Simulation summary

[r2SCAN] Ag₂InBS₄ (110) surface (I4̄, #82), terminated by S over AgIn, from the bulk band edges: surface IP = 5.79 eV
[strained cells' levels (r2SCAN, without spin-orbit coupling)] Ag₂In₂GeS₆ (Cc, #9): electron deformation potential = 1.2 eV
[r2SCAN with HSE06 band edges] scheelite-type LuVO4 (I41/a), interstitial H: (+/0) level relative to the valence band maximum = 2.94 eV, (+/0) level's depth below the conduction band minimum = 1.23 eV
[HSE06] ordered Sn₀.₂₅Si₀.₂₅Ge₀.₅ (R3m, #160), at 1 GPa (remark: doubtful): calculated bandgap energy = 0.31 eV
[r2SCAN+U] CoPO₄ (C222₁, #20): per-atom electron population of the occupied Co(3d) states = 6.8, occupied Co 3d band center relative to the valence band maximum = -4.26 eV, per-atom electron population of the occupied P(3p) states = 1.0, occupied P 3p band center relative to the valence band maximum = -5.03 eV, per-atom electron population of the occupied O(2p) states = 5.0, occupied O 2p band center relative to the valence band maximum = -2.83 eV
[r2SCAN] Sc2AuGe2 (P4/mbm): ħω_p (intraband, unscreened) = 3.66 eV, minimum unscreened ħω_p over polarizations = 3.54 eV, energy of the lowest-lying plasmon = 15.84 eV, solar absorptance at zero transmittance = 49 %, visible light transmittance of a 10 nm film = 24 %, spectral width of the hyperbolic regime = 0.00 eV
[r2SCAN+rVV10] YZnPS (R3̄m, #166): electron density-of-states effective mass = 1.3 mₑ, 300 K effective density of conduction-band states NC = 3.8e+19 per cm³, energy separation to the next conduction band = 0.61 eV, hole effective mass = 0.69 mₑ, valence band DOS mass = 1.8 mₑ, effective density of states in the valence band at 300 K = 6.2e+19 per cm³
[r2SCAN] Mn₂Pd₈Sn (C2/m, #12): resistivity × MFP, worst axis = 23.2 ×10⁻¹⁶ Ω m²
[r2SCAN+rVV10] Ag₄Hg₃Sn₂Se₉ (P1, #1): bulk elastic modulus = 35 GPa
[r2SCAN] SiN2 (Pa-3): lowest ω_opt(Γ) (< 0 if imaginary) = 418.6 cm-1, average κL at 300 K = 213.3 W/mK, mean κ_lat of the monoisotopic crystal at T = 300 K = 230.9 W/mK
[r2SCAN] Pt3Si (Pnma): shear modulus G = 48.6 GPa, modulus of elasticity in tension = 136 GPa
[OFR2] Ta₂GaC MAX phase: V/N = 14.1 Å³ per atom
[vdW-DF-C09] Re₂MoSe₂Te₄ (P3m1, #156): D(E) averaged from about 0.2 eV below to about 0.2 eV above EF = 0.633 states/eV per atom, spin polarisation of the electronic states near the Fermi level = 18.06 %, maximum spin magnetic moment on a single atom = 0.603 μ_B
[r2SCAN+U+rVV10] Tl₃Mg₂MnCl₉ (P3̄m1, #164): energy offset ΔE to the next same-spin valence band = 0.07 eV
[r2SCAN with HSE06 band edges] interface between ZrZn₂ and AlN (0001) (remark: this method failed its lab check): Schottky barrier height for electrons = 2.14 eV, Schottky barrier height for holes = 3.46 eV
[PBEsol] ordered Ga₀.₂Al₀.₈N (I4/m, #87), -4.5% uniaxial deformation along [100]: conduction-band effective mass = 0.40 mₑ
[r2SCAN+U] Sr₂Pb₂DyCu₃O₈ (P4/mmm, #123): zz component of the Sr electric-field-gradient tensor in its principal axis system = -1.15 ×10²¹ V/m², quadrupole asymmetry parameter for strontium = 0.00, absolute value of the nuclear quadrupole coupling constant of strontium = 8.51 MHz, maximum strontium nuclear quadrupole resonance (NQR) frequency = 1.42 MHz, zz component of the Pb electric-field-gradient tensor in its principal axis system = -62.6 ×10²¹ V/m², quadrupole asymmetry parameter for lead = 0.00
[r2SCAN] NiCu (P-3m1): resistivity × MFP, worst axis = 11.5 ×10⁻¹⁶ Ω m²
[DD-RSH-CAM] orthorhombic As₂O₅, silicon substitutional on arsenic, Wyckoff position 4a (0.12, 0.03, 0.28) (remark: further charges may be stable): (0/-) level relative to the valence band maximum = 2.33 eV, (0/-) level's depth below the conduction band minimum = 3.59 eV
[r2SCAN] TiVGaC (P3̄m1, #164): V/N = 12.7 Å³ per atom
[r2SCAN+U] Y₂Mo₁.₇₅Ti₀.₂₅O₇ (I4₁/a, #88), configurationally random alloy: formation energy = -3.05 eV atom⁻¹
[r2SCAN+SOC] CuZn₂MnSe₄ (I4̄2m, #121): orbital magnetic moment of copper with spins along c = 0.010 μ_B, Cu orbital moment for magnetization along the a axis = 0.015 μ_B
[r2SCAN and r2SCAN+rVV10] Li2C5O5·2H2O (C2/c): static dielectric constant = 6.2
[PET-OMAD-S (machine-learned potential)] Ta₃Al₂ (P4/mbm, #127): G_Hill = 99.91 GPa, Hill-averaged Young's modulus = 250.5 GPa, single-crystal elastic constant C11 = 292.1 GPa, single-crystal elastic constant C12 = 118.1 GPa, single-crystal elastic constant C13 = 117.3 GPa, single-crystal elastic constant C33 = 242.0 GPa